Computed values

DFT-r2SCAN run on PrRh6Ge4 in No. 187 finished: Pr 5d PDOS at EF (states/eV/Pr atom) = 0.34, Rh 4d PDOS at EF (states/eV/Rh atom) = 0.43, Ge 4s PDOS at EF (states/eV/Ge atom) = 0.046, Ge 4p PDOS at EF (states/eV/Ge atom) = 0.14